* C14H8Li2O4 (P21/c): r2SCAN+rVV10 conventional cell volume 522.5 Å³, number of formula units Z 2
* Ag4Hg2SeSI4 (Cm): PET-OMat-S (machine-learned potential) volume of the conventional unit cell (24 atoms) 810.2 Å³
* BaMgAu2 (R-3m): MACE-MPA-0 (machine-learned potential) cell volume V (hexagonal axes, Z = 3) 330.9 Å³, volume per atom 27.58 Å³
* YMoB4 (P6/mmm): DFT-PBEsol conventional cell volume 59.31 Å³, number of formula units Z 1, volume per atom 9.884 Å³
* HfCoRuAl (F-43m): DFT-r2SCAN unit cell volume 228.3 Å³, number of atoms in the cell 16
* In2GeO (Fdd2): SevenNet-l3i5 (machine-learned potential) unit cell volume (Z = 8) 754.3 Å³
* GeZrO4 (Cmmm): DFT-r2SCAN cell volume V 133.8 Å³, number of atoms in the cell 12
* Cd4STe2Se (Pmm2): DFT (LDA) volume of the unit cell 233.8 Å³, number of atoms in the cell 8
* calcite-type ZnCO3: PET-MAD-S 1.6 (machine-learned potential) unit cell volume (hexagonal axes) 280.1 Å³, number of formula units Z 6
* ScMn2Al4 (I4/mmm): DFT-PBEsol volume of the unit cell (Z = 2) 206.2 Å³
* Fe2NiCu (Cm): EAM (force field) unit cell volume (Z = 2) 93.65 Å³, volume per atom 11.71 Å³
* InTaO4 (C2/m): BEEF-vdW cell volume 355.4 Å³, number of formula units Z 4
* Ta5Mn4Ir (P4/mmm): PET-OMat-S (machine-learned potential) unit-cell volume 147.4 Å³, number of atoms in the cell 10, volume per atom 14.74 Å³
* MnCo7 (P-6m2): DFT-r2SCAN (remark: doubtful) volume of the unit cell 88.69 Å³, number of atoms in the cell 8
* YTlSeTe (P-6m2): DFT-HSE06 unit-cell volume (8 atoms) 255.0 Å³, volume per atom 31.87 Å³
* CsYbGeTe3 (Cmcm): r2SCAN+rVV10 volume of the conventional unit cell 903.6 Å³, number of formula units Z 4
* LaTiGaGe2 (I-4m2): DFT (LDA) unit-cell volume 192.6 Å³, number of formula units Z 2, volume per atom 19.26 Å³
* MgHg4Se2Te3 (I-4m2): DFT-r2SCAN cell volume 654.6 Å³, number of atoms in the cell 20
* ScHfIrRh (F-43m): DFT-PBEsol unit-cell volume 266.1 Å³, number of formula units Z 4
* ZnPt (Pm-3m): revPBE unit-cell volume 29.75 Å³, number of formula units Z 1, volume per atom 14.88 Å³
* PdNiGe (Amm2): MACE-MPA-0 (machine-learned potential) cell volume V 251.0 Å³, number of atoms in the cell 18
* VNbC2 (P-6m2): DFT (LDA) cell volume V (Z = 1) 46.17 Å³
* Sc4PtPd2Zn (C2/m): DFT-r2SCAN unit cell volume 287.7 Å³, number of formula units Z 2
* CoNiAl2 (Fm-3m): DFT-r2SCAN volume of the unit cell (16 atoms) 187.2 Å³
* NbO2Cl (Pnma): r2SCAN+rVV10 volume of the conventional unit cell 254.2 Å³, number of atoms in the cell 16
* Cs3NbAl2C3 (P-62m): DFT-PBE unit cell volume (9 atoms) 205.5 Å³
* HgHf(BO3)2 (P1): r2SCANh unit-cell volume (Z = 1) 110.6 Å³
* Ta4RhAu3 (I4/mmm): DFT-PBEsol volume of the conventional unit cell 263.1 Å³, number of formula units Z 2
* HfZrTiPtS8 (P2/m): r2SCAN+rVV10 unit cell volume (12 atoms) 250.0 Å³
* Ba8Nb7O24 (P3m1): DFT-r2SCAN cell volume 564.7 Å³, number of atoms in the cell 39
* BaPdS2 (Cmcm): DFT-PBEsol unit cell volume 399.0 Å³, number of atoms in the cell 16
* Pt3Cd3Ga2 (Pmm2): PET-OMAD-S (machine-learned potential) unit-cell volume (Z = 1) 133.7 Å³